First-principles data

* SrCo4O8 (C2/m), (001) surface, ending in half a plane of Sr over 4 O: r²SCAN+U surface formation energy 0.88 J/m²
* C3H6N10O3 (P1), at 4 GPa: r²SCAN+rVV10 calculated direct band gap 1.640 eV
* tetragonal MgZr3Ti2 (P4/mmm): DFT (r2SCAN) DOS at the Fermi level 1.01 per eV per atom
* Mg6Ir2Cu (P-3m1): DFT (r2SCAN) EFG V_zz (Cu) 1.11 ×10²¹ V/m², electric field gradient asymmetry η at the copper nucleus 0.00, abs(C_Q) for Cu 5.91 MHz, Cu NQR frequency ν_NQR (highest line) 2.96 MHz